## tetragonal Fe3Rh4Si in No. 139
r2SCAN results
plasma energy ħω_p: 4.17 eV
RMS Fermi velocity: 4.23 ×10⁵ m/s
resistivity–mean free path product (ρλ): 15.7 ×10⁻¹⁶ Ω m²
lowest Drude plasma frequency: 4.08 eV
maximum Drude plasma frequency: 4.34 eV
product of bulk resistivity and mean free path (ρ0λ) along the optimal axis: 15.3 ×10⁻¹⁶ Ω m²

## ZnMn4N3 in P63/mmc
r2SCAN results
plasma energy ħω_p: 2.46 eV
RMS Fermi velocity: 2.94 ×10⁵ m/s
resistivity–mean free path product (ρλ): 26.2 ×10⁻¹⁶ Ω m²
lowest Drude plasma frequency: 1.83 eV
maximum Drude plasma frequency: 2.72 eV
product of bulk resistivity and mean free path (ρ0λ) along the optimal axis: 22.2 ×10⁻¹⁶ Ω m²

## monoclinic NpH2Cl8 in No. 12
r²SCAN+rVV10 results
DOS effective mass md* of the conduction band: 15 m0
CB effective density of states at 300 K: 1.4e+21 cm^-3
splitting between the lowest CB and the next like-spin CB: 0.00 eV
absolute energy difference between the majority- and minority-spin conduction band edges: 0.22 eV
hole mass: 3.2 m0
hole DOS mass mdh: 3.8 m0

## tetragonal SrGeN in No. 129
r2SCAN results
average QTAIM atomic volume of Sr: 17.4 Å³
average QTAIM atomic volume of Ge: 19.9 Å³
average QTAIM atomic volume of N: 18.4 Å³

## K3CaNi2F9 in P-3m1
r²SCAN+U results
abs(CQ) for Ni: 0.177 MHz
highest-frequency Ni NQR line: 0.089 MHz

## monoclinic Tl3PrS3 in No. 11
r²SCAN+rVV10 results
formation energy per atom: -1.13 eV/atom

## orthorhombic ScC(001) in No. 62
r2SCAN results
γ_surf: 2.00 J m-2

## a-O66.67Si16.67Zr16.67, substitutional hafnium on the zirconium site, averaged over sites, EF = E_VBM, chemical potentials from hcp Hf and ω-phase Zr
r2SCAN results
remark: the same calculation in HSE06 failed its lab check; a learned potential made the glass
defect formation enthalpy in charge state +1: -0.18 eV
defect formation enthalpy in charge state 0: -0.14 eV
defect formation enthalpy in charge state -1: 4.05 eV